gupeiite (triiron silicide) was studied in r2SCAN+rVV10, where its cohesive energy equals 5.12 eV atom⁻¹. GdPt in Pnma was studied in DFT-r2SCAN, where its cohesive energy equals 6.13 eV atom⁻¹. hexagonal Laves phase YOs₂ was studied in DFT-r2SCAN, where its cohesive energy equals 7.07 eV atom⁻¹. Within r2SCAN+rVV10, Cs2HgCl4 in Pnma is found to have a cohesive energy of 2.81 eV atom⁻¹. Within AFQMC, orthorhombic SiS2 in Ibam (on the r2SCAN+rVV10 structure) is found to have a cohesive energy of 4.37 eV atom⁻¹. Experimentally, it has a cohesive energy of 4.21 eV per atom (heats of formation). RhSn₂ in I4/mcm was studied in DFT-r2SCAN, where its cohesive energy equals 4.31 eV atom⁻¹. Within DFT-r2SCAN, CsCeCdSe₃ in Cmcm is found to have a cohesive energy of 3.85 eV atom⁻¹.